First-principles data

Task: estimate the r2SCAN+rVV10 result for RuPoBr6 (Fdd2).
Answer: net moment 0.00 μB per atom

Q: What does r2SCAN give for Ba2Ga2O5 (barium gallium oxide) (Imma)?
A: The net moment is 0.00 μB per atom.